Simulation summary

Compound & Space group & Functional & Result \\
\hline
SnZn$_3$O$_4$ & Cm & PBEsol & unit cell volume 208.8 Å³; number of formula units Z 2 \\
NbAl$_2$ & Pmmn & r2SCAN & unit cell volume 101.4 Å³; number of formula units Z 2 \\
Ga2TaAsO8 & Cmmm & PBEsol & unit cell volume 246.0 Å³; number of formula units Z 2; volume per atom 10.25 Å³ \\
BaTi$_3$O$_6$ & R32 & SevenNet-l3i5 (machine-learned potential) & unit cell volume (hexagonal axes) 364.4 Å³; number of formula units Z 3; volume per atom 12.15 Å³ \\